DFT results

r2SCAN meta-GGA run on CePtIn (space group P-62m) finished: net magnetic moment = 1.0 μB per formula unit
DFT (PBE) run on HoP (space group Fm-3m) (remark: not the ground state) finished: net magnetic moment = 3.89 μB per formula unit
r2SCAN meta-GGA run on monoclinic chromium vanadate (space group Cc, No. 9) finished: magnetic moment per formula unit = 3.0 μB
r2SCAN meta-GGA run on Hf2SnB3 (space group P-6m2) finished: total spin moment = 0.00 μB/formula unit
r2SCAN meta-GGA run on triclinic BaCaNb4O8 (space group P-1, No. 2) finished: total magnetic moment per formula unit = 0.00 μB
r2SCAN+rVV10 run on rhombohedral Sr2Ni3O8 (space group R-3m, No. 166) finished: magnetic moment = 0.00 μB per formula unit
r2SCAN+rVV10 run on NaTbP2S6 (space group P-1) (remark: 4f moments left out) finished: total spin moment = 0.00 μB per formula unit
r2SCAN meta-GGA run on Li2MgSiTe3Se (space group Pna21) finished: magnetic moment = 0.00 μB per formula unit
r2SCAN meta-GGA run on wadsleyite (Mg2SiO4) (space group Imma) finished: net magnetic moment = 0.00 μB/formula unit
r2SCAN meta-GGA run on monoclinic CaY2Te4 (space group P2/m, No. 10) finished: magnetic moment per formula unit = 0.00 μB
revPBE run on tetragonal Mn2RhPd (space group P4/mmm, No. 123) (remark: not the ground state) finished: magnetic moment = 8.93 μB/formula unit
r2SCAN meta-GGA run on orthorhombic Ar2K2PtS2 (space group Cmmm, No. 65) finished: net moment per formula unit = 0.00 μB